Formula & Space group & Case & Functional & Remark & Result \\
\hline
Y₂RhIrGe₂ & Pmc2₁ & - & r2SCAN & - & elastic shear modulus 66.5 GPa; Young's modulus 171 GPa; Poisson's coefficient ν 0.29; density 9.16 g/cm³; K 135 GPa; universal elastic anisotropy (AU) 0.36 \\
Co₂BeGe & Fm-3m & - & r2SCAN & - & DOS at EF 0.29 per eV per atom \\
RbIF₈ & P4/nmm & - & r2SCAN shifted to the HSE06 gap & - & refractive index at 589 nm (E ⊥ c) 1.54; c-axis refractive index at 589 nm 1.50 \\
Sr2PbSnO6 & P21/c & - & r2SCAN & - & ΔE_hull 8 meV/atom; crystal binding energy relative to isolated atoms 4.87 eV/atom; density 7.08 g/cm³; E_form (SOC) -2.172 eV/atom \\
Tl2CeCu2Se4 & C2/m & - & r2SCAN+rVV10 & - & atomic volume 24.7 A^3/atom \\
C₁₁H₉F₃N₄O₂ & P-1 & - & r2SCAN+rVV10 shifted to the HSE06 gap & - & refractive index in the long-wavelength limit 1.85; electronic contribution to the dielectric constant 3.41; index of refraction at 589 nm 2.05; Δn(λ → ∞) 0.614; 589 nm birefringence 1.004; energy at which direct absorption first reaches 1 per micrometre 2.51 eV \\
ZnGa₄As₄S & R3m & Eu on the Zn site (Eu_Zn) & r2SCAN with HSE06 band edges & - & unpaired electron count at charge 0 7 \\
Ag2Ga2Se3S & C2 & - & r2SCAN + spin-orbit coupling & The undoped crystal's own electrons and holes change the coefficient by 10 μV/K or more up to 10¹⁸ per cm³ at 900 K, and the second set's often at heavier doping and lower temperature too. Those values hang on the gap, and on giving electrons and holes the same relaxation time. r2SCAN usually makes a gap too narrow. HSE06 gives these bands a gap of 1.61 eV & intrinsic Seebeck coefficient along the direction of highest electrical conductivity at 600 K -633 μV K⁻¹; intrinsic Seebeck coefficient along the direction of highest electrical conductivity at 900 K -485 μV K⁻¹; intrinsic thermopower along the second most conductive direction at 600 K -681 μV K⁻¹; intrinsic thermopower along the second most conductive direction at 900 K -452 μV K⁻¹; S (undoped, third-best conducting axis, 600 K) -666 μV K⁻¹; S (undoped, third-best conducting axis, 900 K) -460 μV K⁻¹ \\